Computed values

| crystal | space group | theory | result |
|---|---|---|---|
| cubic ThSe (thorium monoselenide) | Pm$\bar{3}$m, #221 | r²SCAN | ε$_2$^inter(3 eV) 6.5; ε$_2$^inter(5 eV) 18 |
| tetragonal La$_4$YCu$_5$ | P4/mmm, #123 | r²SCAN | ε$_2$^inter(3 eV) 8.8; ε$_2$^inter(5 eV) 8.0 |
| orthorhombic RhPt$_3$ | Cmmm, #65 | r²SCAN | ε$_2$^inter(3 eV) 12; ε$_2$^inter(5 eV) 4.3 |
| hexagonal YbHgSn | P6$_3$mc, #186 | r²SCAN | ε$_2$^inter(3 eV) 16; ε$_2$^inter(5 eV) 5.5 |
| orthorhombic YRh$_2$In$_5$ | Immm, #71 | r²SCAN | ε$_2$^inter(3 eV) 14; ε$_2$^inter(5 eV) 8.7 |
| orthorhombic Pd$_6$In$_5$Sn | Cmmm, #65 | r²SCAN | ε$_2$^inter(0.5 eV) 47; ε$_2$^inter(0.75 eV) 17; ε$_2$^inter(1 eV) 15; ε$_2$^inter(1.25 eV) 13; ε$_2$^inter(1.5 eV) 9.1; ε$_2$^inter(2 eV) 10 |
| hexagonal Y$_3$Mg$_3$CuAuAl | P$\bar{6}$, #174 | r²SCAN | ε$_2$^inter(3 eV) 7.5; ε$_2$^inter(5 eV) 6.1 |
| monoclinic Sr$_2$Pt$_2$Bi | C2/c, #15 | r2SCAN+rVV10 | ε$_2$^inter(3 eV) 9.9; ε$_2$^inter(5 eV) 7.0 |
| tetragonal La$_2$Ni$_4$AlSn$_3$ | P$\bar{4}$m2, #115 | r²SCAN | ε$_2$^inter(3 eV) 9.2; ε$_2$^inter(5 eV) 8.2 |
| CaIr2In5 | Immm | r²SCAN | ε$_2$^inter(0.5 eV) 56; ε$_2$^inter(0.75 eV) 44; ε$_2$^inter(1 eV) 33; ε$_2$^inter(1.25 eV) 29; ε$_2$^inter(1.5 eV) 21; ε$_2$^inter(2 eV) 19 |
| LaIrSn | Pnma | r²SCAN | ε$_2$^inter(0.5 eV) 49; ε$_2$^inter(0.75 eV) 47; ε$_2$^inter(1 eV) 43; ε$_2$^inter(1.25 eV) 33; ε$_2$^inter(1.5 eV) 20; ε$_2$^inter(2 eV) 13 |
| orthorhombic BaRhGa$_2$ | Cmcm, #63 | r²SCAN | ε$_2$^inter(3 eV) 8.1; ε$_2$^inter(5 eV) 5.2 |
| orthorhombic Y$_2$Au$_3$Si | Pmm2, #25 | r²SCAN | ε$_2$^inter(3 eV) 8.6; ε$_2$^inter(5 eV) 8.0 |
| MoPt2Ag | P4/mmm | r²SCAN | ε$_2$^inter(3 eV) 18; ε$_2$^inter(5 eV) 8.3 |
| Sr2CuAuSb2 | P-6m2 | r2SCAN+rVV10 | ε$_2$^inter(0.5 eV) 6.1; ε$_2$^inter(0.75 eV) 3.8; ε$_2$^inter(1 eV) 4.0; ε$_2$^inter(1.25 eV) 4.1; ε$_2$^inter(1.5 eV) 4.5; ε$_2$^inter(2 eV) 23 |
| monoclinic Zr$_3$RuGa$_3$ | C2/m, #12 | r²SCAN | ε$_2$^inter(0.5 eV) 76; ε$_2$^inter(0.75 eV) 39; ε$_2$^inter(1 eV) 31; ε$_2$^inter(1.25 eV) 25; ε$_2$^inter(1.5 eV) 23; ε$_2$^inter(2 eV) 18 |